compound; space group; theory; remark; SHG coefficient d32 [pm/V]; SHG coefficient d31 [pm/V]; SHG coefficient d33 [pm/V]
bismuth aluminum oxide Bi3AlO6; Cmc21, orthorhombic; r²SCAN; signs depend on the cell's orientation; 5.89; 4.74; -2.84